LuVxMn1−xO3 (x = 0.25) in Pnma, statistically disordered mixed crystal by r²SCAN+U => mean sizes of spin moments in atomic spheres (Mn) 3.37 μB, mean sizes of spin moments in atomic spheres (V) 1.46 μB
PbHgSe2 in Pnma by PBEsol => theoretical band gap 0.5 eV
Zr21.3Si12O66.7 glass by r²SCAN+rVV10 (remark: a learned potential made the glass) => Cahill-Pohl minimum thermal conductivity at 300 K 1.1 W/(m K), Cahill-Pohl minimum thermal conductivity at high temperature 1.2 W/(m K), longitudinal speed of sound 5.79 km/s, transverse speed of sound 3.15 km/s
SrLa2C6 in R-3m by r²SCAN => density 4.72 g/cm³, energy above competing phases 173 meV/atom, cohesive energy 6.29 eV/atom, states at Fermi level 0.01 per eV per atom
KBrO4(100) surface in Pnma, O-terminated, with K beneath by r²SCAN => outer atoms move out from slab middle (O) 0.10 Å
TlInSeCl6 in I-4 by PBEsol => volume 26 Å³/atom
Fe3Au2 in I4/mmm by r²SCAN => site moments (Au) 0.07 μB
NaCl (110) covered by Fe (110) by r²SCAN+rVV10 => spacing 2.52 Å
BaCoAl4Si2 in P4/mmm by r²SCAN => wavelength (dip in reflectance) 510 nm, reflectance (dip in reflectance) 47 %
La2W2O9 in P-1, interstitial W by HSE06 => transition level above valence band (+1/0) 3.71 eV, transition level below conduction band (+1/0) 0.78 eV
BiAlCrO6 in P42nm, at 600 K by r²SCAN => lattice thermal conductivity within one 100 nm grain (a) 3.6 W/(m K), lattice thermal conductivity within one 100 nm grain (b) 3.6 W/(m K), lattice thermal conductivity within one 100 nm grain (c) 3.3 W/(m K)
I4mm Pb2ZrTiO6 (100) [perovskite (110)] grown on Fd-3m Si (100) by r²SCAN+rVV10 => shortest distance across 1.66 Å
FeMnS3 in P21/m by PBEsol => net moment 0.7 μB/atom
P42/mnm SnO2 (100)/Pm-3m KNiF3 (110) stack by r²SCAN+rVV10 with HSE06 band edges => valence offset (film less substrate) 0.67 eV, conduction offset (film less substrate) -2.73 eV
Ba2SrSn2Sb4 in C2/m by r²SCAN+rVV10 => wavelength (dip in reflectance) 700 nm, reflectance (dip in reflectance) 39 %
Ba3GeO5 in R3m by r²SCAN => electrons per atom (filled shells, Ba 5p) 5.9, band centre from the valence band top (filled shells, Ba 5p) -11.21 eV, electrons per atom (filled shells, Ge 4s) 0.5, band centre from the valence band top (filled shells, Ge 4s) -6.56 eV, electrons per atom (filled shells, Ge 4p) 1.0, band centre from the valence band top (filled shells, Ge 4p) -3.83 eV
La4As2O4S5 in P1 by r²SCAN (remark: signs depend on the cell's orientation) => second-harmonic coefficient (d32) -1.99 pm/V, second-harmonic coefficient (d33) 1.36 pm/V, second-harmonic coefficient (d14) 0.90 pm/V, second-harmonic coefficient (d16) 0.56 pm/V
CrPt8 in I4/mmm by r²SCAN => magnetisation 0.20 T, spin polarisation at Fermi level 37 %
HoMoO4Br in P-1 by r²SCAN => bulk modulus 52 GPa
Na2CrVSe4 in P2/m by r²SCAN => energy of formation -1.1 eV/atom
monolayer phosphorene on Ru(10-11) by r²SCAN+rVV10 (remark: the sheet didn't stay whole) => unrelaxed work of separation 4.820 J/m², spacing 1.676 Å, work function of the contact 5.109 eV, change of vacuum level on adding the sheet -0.685 eV
MnTiTe3 in R-3 by r²SCAN + spin-orbit coupling => orbital moments (spins along a, Ti) -0.002 μB
Ir2NiO6(001) surface in P42/mnm, 4.6 Å film by HSE12s (remark: doubtful) => surface electron affinity 4.5 eV
Pnma LaYO3 (100) grown on F-43m ZnSe (100) by r²SCAN+rVV10 => work of separation 0.92 J/m², shortest distance across 1.93 Å, interface dipole -1.37 eV
CoGaWO6 in P42nm by r²SCAN + spin-orbit coupling => valence spin splitting 0.00 meV, conduction spin splitting 0.00 meV, conduction spin splitting coefficient α 0.06 eV Å
orthorhombic Lu2Mo3O12, Cl-on-O substitution (Cl_O), site 8d at 0.17 0.36 0.21 by r²SCAN with HSE06 band edges => unpaired electrons (charge +1) 0.00, unpaired electrons (charge 0) 1
AcPuN2Br in P21/m by r²SCAN => electrons per atom (filled shells, Pu 5f) 5.0, band centre from the valence band top (filled shells, Pu 5f) -1.27 eV, electrons per atom (filled shells, N 2p) 3.7, band centre from the valence band top (filled shells, N 2p) -2.39 eV, electrons per atom (filled shells, Br 4p) 5.3, band centre from the valence band top (filled shells, Br 4p) -4.39 eV
C14H8Cl2CuO4 in P21/c by HSE06 => sizes of the largest moments within atomic spheres (Cu) 0.73 μB
Be2GeSiP4 in I-4 by r²SCAN + spin-orbit coupling => undoped Seebeck coefficient (a, 600 K) -2 μV/K, undoped Seebeck coefficient (a, 900 K) 61 μV/K, undoped Seebeck coefficient (c, 600 K) 140 μV/K, undoped Seebeck coefficient (c, 900 K) 183 μV/K
Co3B in I-4 by r²SCAN => mean Bader charge (Co) 0.17 e, mean Bader charge (B) -0.50 e
Ba3Ag4Ge4 in Immm by r²SCAN => mean Bader charge (Ba) 1.29 e, mean Bader charge (Ag) -0.38 e, mean Bader charge (Ge) -0.58 e
CoNi2Cu in R3m by r²SCAN => nearest neighbours (Co–Ni) 2.46 Å, nearest neighbours (Cu–Cu) 2.47 Å